First-principles data

Q: What does r²SCAN+rVV10 give for NaZnSbS3 (P2_1/m)?
A: The mean Bader basin volume (Na) is 10.1 Å³, the mean Bader basin volume (Zn) is 13.5 Å³, the mean Bader basin volume (Sb) is 23.3 Å³ and the mean Bader basin volume (S) is 32.3 Å³.

Task: estimate the r²SCAN result for YPt4Zn2Al (R-3m).
Answer: states at the Fermi level per eV per atom of its element (Y 4d) 0.59, states at the Fermi level per eV per atom of its element (Pt 5d) 0.22, states at the Fermi level per eV per atom of its element (Zn 3d) 0.014 and states at the Fermi level per eV per atom of its element (Al 3p) 0.27

Task: estimate the HSE06 result for TlMg7RhSn15O40 (P1).
Answer: calculated band gap with spin-orbit coupling 1.87 eV and energy above competing phases 65 meV/atom

Q: What does r²SCAN give for La2MgSnC (P4/mmm)?
A: The field gradient Vzz (La) is -28.9 ×10²¹ V/m², the field gradient's asymmetry (La) is 0.05, the quadrupole coupling size (La) is 144 MHz, the highest NQR line (La) is 30.8 MHz, the field gradient Vzz (Mg) is -4.54 ×10²¹ V/m² and the field gradient's asymmetry (Mg) is 0.00.